DFT-r2SCAN run on HfTi2Fe4As4 (No. 6) finished: Hf 5d orbital occupancy per atom = 3.3, Hf 5d-band center vs. EF (occupied states) = -3.13 eV, Ti 3d orbital occupancy per atom = 3.0, Ti 3d-band center vs. EF (occupied states) = -2.29 eV, Fe 3d orbital occupancy per atom = 6.8, Fe 3d-band center vs. EF (occupied states) = -2.84 eV